Computed values

β-Mn-type Mo3Al2C, Si replacing Al, 1 in 8
functional: LDA
remark: doubtful: it includes the strain energy of another functional's geometry
substitution energy E_sub: -0.06 eV

tetragonal Y2CoAgC (P4/mmm)
functional: r2SCAN
imaginary part of the interband dielectric function at 3 eV: 9.9
imaginary part of the interband dielectric function at 5 eV: 4.8

MnNi14Sb (P4/mmm)
functional: r2SCAN
enthalpy of formation: -0.04 eV/atom

rhombohedral Sc2Zn15Al2 (R-3m)
functional: r2SCAN
shortest Zn–Zn distance: 2.47 Å
shortest Al–Al distance: 2.60 Å
nearest-neighbour Sc–Al distance: 3.00 Å

LaRh2GeP (P4/nmm)
functional: r2SCAN
remark: metallic, and in good metals electrons carry most of the heat
K/G: 2.67
longitudinal wave speed cL: 5.24 km/s
sound velocity vT (shear mode): 2.62 km/s
mean acoustic wave velocity: 2.94 km/s
ΘD: 336 K
κph,min: 0.86 W m-1 K-1

(101) tetragonal HoFe2Ge2 surface (I4/mmm), terminated by Fe over Ge
functional: r2SCAN
work function Φ: 4.46 eV

monoclinic Cu2CdSnTe3Se (Cm), p-type transport
functional: HSE06 with spin–orbit coupling
peak thermoelectric power factor per relaxation time at 300 K for a thermopower magnitude of 100 μV/K or more: 4.6 ×10¹⁰ W/(m K² s)
peak thermoelectric power factor per relaxation time at 600 K for a thermopower magnitude of 100 μV/K or more: 17 ×10¹⁰ W/(m K² s)
peak thermoelectric power factor per relaxation time at 900 K for a thermopower magnitude of 100 μV/K or more: 35 ×10¹⁰ W/(m K² s)

monoclinic LiYI4 (C2/m)
functional: r²SCAN+rVV10
enthalpy of formation: -1.53 eV/atom

Ru3Ir2Ni2 (R-3m), -1% biaxial strain in the (10-10) plane
functional: r2SCAN
unit-cell parameter a: 2.669 Å
unit-cell edge length c: 44.12 Å
ρ: 14.86 g/cm3
avg. NN distance rNN: 2.570 Å
minimum distance from Ni to its nearest neighbors: 2.559 Å
longest Ni–neighbour distance in the first coordination sphere: 2.669 Å

orthorhombic MgPb2S3 (Immm)
functional: PET-OMAD-S (machine-learned potential)
softest optical mode frequency at q = 0 (negative if unstable): -72.36 1/cm

triclinic C20H8F10O4 (P-1)
functional: r2SCAN
Eg (r2SCAN, no SOC): 2.51 eV

HfCo2B2 (I4/mmm)
functional: r2SCAN
ρ: 10.55 g/cm3
ΔE vs. competing phases: 16 meV atom⁻¹
density of states at the Fermi energy: 0.32 per eV per atom

Ba2Cu2CmNbO8 (P4/mmm)
functional: r²SCAN+U
enthalpy of formation: -2.63 eV/atom

orthorhombic TaRh2Au (Pmmn)
functional: r2SCAN
absorption cross section per unit volume of a small sphere in water from 400 to 700 nm: 9.3 μm²/μm³
absorption cross section per unit volume of a small sphere in water from 700 to 1350 nm: 3.9 μm²/μm³

monoclinic Pa4PSe2S (P2/m)
functional: r2SCAN
nearest-neighbour Pa–S distance: 2.74 Å
nearest-neighbour Pa–P distance: 2.75 Å
nearest-neighbour Pa–Se distance: 2.92 Å

amorphous Al0.52Zr0.2Si0.19Mg0.09O1.65
functional: r²SCAN+rVV10
remark: a learned potential made the glass
minimum thermal conductivity at 300 K (Cahill-Pohl model): 1.2 W m-1 K-1
Cahill minimum lattice thermal conductivity κ_min at high temperature: 1.5 W m-1 K-1
speed of sound (longitudinal): 6.70 km/s
shear wave speed: 3.70 km/s

tetragonal ZnInGaTe4 (I-4), at 600 K
functional: r²SCAN+rVV10
upper cut-off frequency enclosing 50% of the integrated spectral thermal conductivity κ(ω) for 100 nm grains: 35 1/cm
upper cut-off frequency enclosing 90% of the integrated spectral thermal conductivity κ(ω) for 100 nm grains: 66 1/cm

Hf4SnC2Se (P-6m2)
functional: vdW-DF
mean atomic volume: 17.4 A^3/atom

monoclinic CuMnO2, at 600 K
functional: r²SCAN+U
κ-weighted median phonon group velocity for transport along the most conductive direction: 3.6 km/s
median lifetime of heat-carrying phonons along the direction of highest thermal conductivity: 8.6 ps

hexagonal Ba4SrAl5Sn (P-6m2)
functional: r2SCAN
ρλ product along the least favorable axis: 82.6 ×10⁻¹⁶ Ω m²

melilite-type Y2Be2SiO7
functional: r2SCAN
298 K rms displacement ⟨u_c²⟩^(1/2) of oxygen atoms: 0.068 Å
rms displacement of O perpendicular to c at 298 K: 0.073 Å

rhombohedral CdZr4(PO4)6 (R-3)
functional: r²SCAN shifted to the HSE06 gap
threshold energy for direct absorption of 1 per micrometer: 6.01 eV
calculated blueshift of the absorption onset from the bandgap: 0.13 eV
threshold energy for direct absorption of 10 per micrometer: 6.56 eV
direct optical absorption coefficient α at λ = 589 nm: 0.00 per μm
ideal solar cell efficiency for a 0.5 μm thick absorber with direct absorption only: 0.0 %

tetragonal BiZrSi2O8 (I-4m2)
functional: r2SCAN
reflectance at a wavelength of 450 nm: 9 %
reflectance at a wavelength of 550 nm: 14 %
reflectance at a wavelength of 633 nm: 11 %
reflectance at a wavelength of 650 nm: 12 %

(001) orthorhombic Y3SbTe2 surface (Immm), terminated by Te over Y
functional: r²SCAN+rVV10
work function Φ: 2.94 eV

triclinic InSnSe3 (P-1), 119Sn Mössbauer effect
functional: r²SCAN+rVV10
Sn isomer shift relative to CaSnO3 or SnO2: 2.41 mm/s
Sn quadrupole splitting: -0.51 mm/s
principal component of the electric field gradient at the tin site: 5.74 ×10²¹ V/m²
(Vxx − Vyy)/Vzz at the Sn site: 0.69

orthorhombic Cs2Ag2ZrSe4 (C222)
functional: r²SCAN+rVV10
enthalpy of formation: -1.17 eV/atom

cubic Ti3PbB (Pm-3m), on the lattice of Ti3GaB
functional: PBEsol
softest optical mode frequency at q = 0 (negative if unstable): 146.8 1/cm

tetragonal ScGeNbO6 (P4_2nm), at 600 K
functional: r2SCAN
median mean free path (MFP) of heat-conducting phonons: 9.4 nm
v_median of heat-carrying phonons: 4.0 km/s
median lifetime of the phonons responsible for heat conduction: 1.8 ps

orthorhombic WTiMo2Te8 (Imm2), -1.2% uniaxial strain along [010]
functional: rev-vdW-DF2
average DOS within approximately ±0.4 eV of the Fermi level: 0.436 states/eV per atom
E_strained − E_unstrained: 0.449 meV atom⁻¹
uniaxial stress (tension positive): -0.490 GPa

LaMg3Sb3 (R-3)
functional: r²SCAN+rVV10
mean atomic volume: 30.8 A^3/atom

YCo2NiB (P4/mmm)
functional: HSE06
remark: doubtful: a missing or small moment may come from starting with too little spin, or none; without LO-TO splitting
ω_max(Γ): 604 1/cm

tetragonal CaRh2GaGe (I4mm)
functional: r2SCAN
mean net atomic charge of Ca from Bader analysis: 1.44 e
mean net atomic charge of Rh from Bader analysis: -0.72 e
mean net atomic charge of Ga from Bader analysis: 0.12 e
mean net atomic charge of Ge from Bader analysis: -0.11 e